formula; space group; method; remark; result
Cs2Se3; Cmc2_1; r2SCAN+rVV10; -; "elastic constant C11 22.8 GPa; elastic constant C12 13.6 GPa; elastic constant C13 8.3 GPa; elastic constant C22 25.7 GPa; elastic constant C23 9.9 GPa; elastic constant C33 20.9 GPa"
Ag3SF6; Cmc2_1; r2SCAN+rVV10; -; "elastic constant C11 56.5 GPa; elastic constant C12 32.9 GPa; elastic constant C13 29.4 GPa; elastic constant C22 34.1 GPa; elastic constant C23 25.2 GPa; elastic constant C33 55.8 GPa"
CrMn3MgO8; Cm; r2SCAN+U; -; "elastic constant C11 239 GPa; elastic constant C12 89.6 GPa; elastic constant C13 88.5 GPa; elastic constant C22 261 GPa; elastic constant C23 77.9 GPa; elastic constant C33 247 GPa"
PrRu2Al10; Cmcm; DFT-r2SCAN; -; "elastic constant C44 75.2 GPa; elastic constant C55 79.1 GPa; elastic constant C66 58.9 GPa"
Sn2Au3Ca; C2/m; DFT-r2SCAN; -; "elastic constant C11 108 GPa; elastic constant C12 67.9 GPa; elastic constant C13 63.9 GPa; elastic constant C22 99.1 GPa; elastic constant C23 54.2 GPa; elastic constant C33 130 GPa"
C12H12Cl3N2Sb; P-1; r2SCAN+rVV10; -; "elastic constant C45 -0.3 GPa; elastic constant C46 0.8 GPa; elastic constant C56 -0.4 GPa"
GaCu2SrF8; P-1; DFT-r2SCAN; -; "elastic constant C11 54.8 GPa; elastic constant C12 40.0 GPa; elastic constant C13 39.9 GPa; elastic constant C22 84.5 GPa; elastic constant C23 36.1 GPa; elastic constant C33 90.4 GPa"
TaGaMg2N4; Pmn2_1; DFT-r2SCAN; -; "elastic constant C11 272 GPa; elastic constant C12 111 GPa; elastic constant C13 104 GPa; elastic constant C22 253 GPa; elastic constant C23 103 GPa; elastic constant C33 197 GPa"
CuTe2I; P2_1/c; r2SCAN+rVV10; -; elastic constant C46 0.5 GPa
Ni4SrSb2; R-3m; DFT-r2SCAN; -; "elastic constant C11 183 GPa; elastic constant C12 76.1 GPa; elastic constant C13 57.6 GPa; elastic constant C33 119 GPa; elastic constant C44 32.1 GPa; elastic constant C14 37.2 GPa"
Al2MnMo; P4mm; DFT-r2SCAN; -; "elastic constant C11 289 GPa; elastic constant C12 80.1 GPa; elastic constant C13 121 GPa; elastic constant C33 230 GPa; elastic constant C44 179 GPa; elastic constant C66 131 GPa"
CoIn2SnO6; R3; r2SCAN+U; -; elastic constant C15 -3.0 GPa
Zr6InBi; Amm2; DFT-r2SCAN; -; "elastic constant C11 187 GPa; elastic constant C12 73.0 GPa; elastic constant C13 55.8 GPa; elastic constant C22 130 GPa; elastic constant C23 73.8 GPa; elastic constant C33 172 GPa"
Pt5LaSb; R-3; DFT-r2SCAN; elastically unstable; elastic constant C15 6.1 GPa
V5AlC2; Immm; DFT-r2SCAN; -; "elastic constant C44 80.2 GPa; elastic constant C55 139 GPa; elastic constant C66 70.7 GPa"
Pb3(PO4)2 (lead orthophosphate); C2/c; DFT-r2SCAN; -; "elastic constant C44 42.6 GPa; elastic constant C55 18.5 GPa; elastic constant C66 24.3 GPa; elastic constant C15 8.6 GPa; elastic constant C25 -8.7 GPa; elastic constant C35 -1.1 GPa"
Ga2AgSr2; C2/m; DFT-r2SCAN; -; "elastic constant C11 44.3 GPa; elastic constant C12 31.7 GPa; elastic constant C13 4.3 GPa; elastic constant C22 71.5 GPa; elastic constant C23 26.0 GPa; elastic constant C33 49.2 GPa"
Ga4Co3Sc2; Fmmm; DFT-r2SCAN; -; "elastic constant C11 194 GPa; elastic constant C12 95.1 GPa; elastic constant C13 38.3 GPa; elastic constant C22 198 GPa; elastic constant C23 63.3 GPa; elastic constant C33 257 GPa"
PtPd5As; P4/mmm; DFT-r2SCAN; -; "elastic constant C11 228 GPa; elastic constant C12 168 GPa; elastic constant C13 149 GPa; elastic constant C33 240 GPa; elastic constant C44 59.7 GPa; elastic constant C66 80.8 GPa"
K2PtF6; P-3m1; DFT-r2SCAN; -; "elastic constant C11 64.3 GPa; elastic constant C12 23.0 GPa; elastic constant C13 20.9 GPa; elastic constant C33 47.1 GPa; elastic constant C44 13.6 GPa; elastic constant C14 -2.8 GPa"
GaIrMg2; P6_3/mmc; DFT-r2SCAN; -; "elastic constant C11 194 GPa; elastic constant C12 107 GPa; elastic constant C13 61.7 GPa; elastic constant C33 129 GPa; elastic constant C44 40.5 GPa"
C26H24MnN6O2S2; P-1; r2SCAN+rVV10; -; "elastic constant C11 27.5 GPa; elastic constant C12 7.4 GPa; elastic constant C13 9.0 GPa; elastic constant C22 26.7 GPa; elastic constant C23 15.7 GPa; elastic constant C33 29.2 GPa"
Nd2B8O15; P2/c; DFT-r2SCAN; -; "elastic constant C11 330 GPa; elastic constant C12 111 GPa; elastic constant C13 149 GPa; elastic constant C22 417 GPa; elastic constant C23 73.4 GPa; elastic constant C33 343 GPa"
MgSr; Pm-3m; DFT-r2SCAN; -; "elastic constant C11 27.6 GPa; elastic constant C12 17.0 GPa; elastic constant C44 20.9 GPa"
CrSnMoO6; P42nm; r2SCAN+U; -; "elastic constant C11 292 GPa; elastic constant C12 196 GPa; elastic constant C13 162 GPa; elastic constant C33 453 GPa; elastic constant C44 118 GPa; elastic constant C66 217 GPa"
AlSr2SbSe5; Cmc2_1; r2SCAN+rVV10; -; "elastic constant C11 94.2 GPa; elastic constant C12 26.2 GPa; elastic constant C13 32.0 GPa; elastic constant C22 68.2 GPa; elastic constant C23 32.3 GPa; elastic constant C33 62.5 GPa"
FeMgSr2O6; Fm-3m; r2SCAN+U; -; "elastic constant C11 254 GPa; elastic constant C12 83.2 GPa; elastic constant C44 84.8 GPa"
C16H12O2; P21; r2SCAN+rVV10; -; "elastic constant C44 10.6 GPa; elastic constant C55 4.3 GPa; elastic constant C66 3.3 GPa; elastic constant C15 -0.3 GPa; elastic constant C25 -0.7 GPa; elastic constant C35 -1.1 GPa"
Ti5B2Te; I4/mcm; DFT-r2SCAN; -; "elastic constant C11 276 GPa; elastic constant C12 87.6 GPa; elastic constant C13 97.9 GPa; elastic constant C33 205 GPa; elastic constant C44 97.6 GPa; elastic constant C66 82.6 GPa"
YbTm2S4; Pnma; DFT-r2SCAN; -; "elastic constant C11 120 GPa; elastic constant C12 43.1 GPa; elastic constant C13 54.7 GPa; elastic constant C22 155 GPa; elastic constant C23 34.8 GPa; elastic constant C33 123 GPa"
Na2VSO4F3; P-1; r2SCAN+U; -; "elastic constant C24 10.7 GPa; elastic constant C25 -7.5 GPa; elastic constant C26 11.3 GPa; elastic constant C34 -2.5 GPa; elastic constant C35 -1.0 GPa; elastic constant C36 3.4 GPa"
Fe(N2H5)2(SO4)2 (ferrous hydrazinium sulfate); P-1; r2SCAN+U+rVV10; -; "elastic constant C11 107 GPa; elastic constant C12 39.1 GPa; elastic constant C13 28.2 GPa; elastic constant C22 62.4 GPa; elastic constant C23 21.0 GPa; elastic constant C33 84.0 GPa"